Task: estimate the PBEsol result for the point defect Cd(Cu) in LaNi₄Cu (#216) (1 in 4).
Answer: lattice constant a 6.944 Å, mean distance from the doped site to its 16 nearest neighbours 2.933 Å and change in volume per atom 1.879 %

Task: estimate the r2SCAN result for Sc2FeGa8 (P4/mmm).
Answer: log moment slope with log volume 1.78 and hydrostatic bulk modulus 89.1 GPa

Q: What does vdW-DF-C09 give for Mg₂La₂Pd (#139)?
A: The lowest optical phonon at the zone centre (negative if imaginary) is 54.12 cm⁻¹.

Task: estimate the r2SCAN + spin-orbit coupling result for electrons in the conduction band of AgGaOS (#14).
Answer: highest power factor over relaxation time (600 K) 6.6 ×10¹⁰ W/(m K² s) and highest power factor over relaxation time (900 K) 12 ×10¹⁰ W/(m K² s)

Q: What does r2SCAN give for CoPd5SiB (Pmc21)?
A: The shear modulus is 47 GPa and the Young's modulus is 130 GPa.

Task: estimate the r2SCAN result for Mg₃TiO₅ (#63).
Answer: energy of formation -3.1 eV per atom

Task: estimate the r2SCAN result for RbHg₂O₂ (#2).
Answer: volume 23 Å³ per atom

Task: estimate the PBEsol result for Ni2PtI9 (P3).
Answer: energy of formation -0.2 eV per atom